crystal, space group, method, remark, result
Nb2Ta, "I4/mmm, tetragonal", r²SCAN, -, conventional cell volume 108.1 Å³; number of atoms in the cell 6
CdPbTe2, "P3m1, trigonal", SevenNet-l3i5 (machine-learned potential), -, conventional cell volume 167.8 Å³; number of atoms in the cell 4
HfTiGeSi3, C2, PET-MAD-S 1.6 (machine-learned potential), -, conventional cell volume 185.9 Å³; number of atoms in the cell 12; volume per atom 15.50 Å³
AcRh2Al5, Immm, r²SCAN, -, conventional cell volume 302.1 Å³; number of atoms in the cell 16
C12H14N2O2Se4, "P21/c, monoclinic", HSE06+D3, -, conventional cell volume (Z = 2) 815.5 Å³
LiMnSb, P4/nmm, MACE-MPA-0 (machine-learned potential), not the ground state, conventional cell volume 130.7 Å³; number of formula units Z 2; volume per atom 21.78 Å³
CuIr2Te4, "P2/m, monoclinic", r²SCAN, -, conventional cell volume (Z = 1) 157.9 Å³; volume per atom 22.56 Å³
Ni3Ti-type Pd3Ti, -, GGA-PBEsol, -, conventional cell volume (Z = 4) 231.4 Å³
ClCu3O8Pb3Sr3, "Pm, monoclinic", r2SCAN+U+rVV10, -, conventional cell volume (18 atoms) 287.5 Å³; volume per atom 15.97 Å³
F7SnY, "P21/c, monoclinic", r²SCAN, -, conventional cell volume 523.1 Å³; number of formula units Z 4
P3Sc6Se2Te, "C2/m, monoclinic", GGA-PBEsol, -, conventional cell volume (24 atoms) 471.7 Å³
calcium scandium oxide, "Cmcm, orthorhombic", r²SCAN, -, conventional cell volume (Z = 4) 331.5 Å³; volume per atom 11.84 Å³
InBi, P4/nmm, r²SCAN, -, conventional cell volume (Z = 2) 125.5 Å³
F6NiSn, "R-3, rhombohedral", r²SCAN, -, "conventional cell volume (hexagonal axes, Z = 3) 308.9 Å³"
SiSn, "P63/mmc, hexagonal", SevenNet-0 (machine-learned potential), doubtful: it relaxed to a cell whose proportions differ from the given one's by over 8%, conventional cell volume 93.24 Å³; number of formula units Z 2; volume per atom 23.31 Å³
Al11CrGaTi3, "P4mm, tetragonal", GGA-PBE, -, conventional cell volume (16 atoms) 248.6 Å³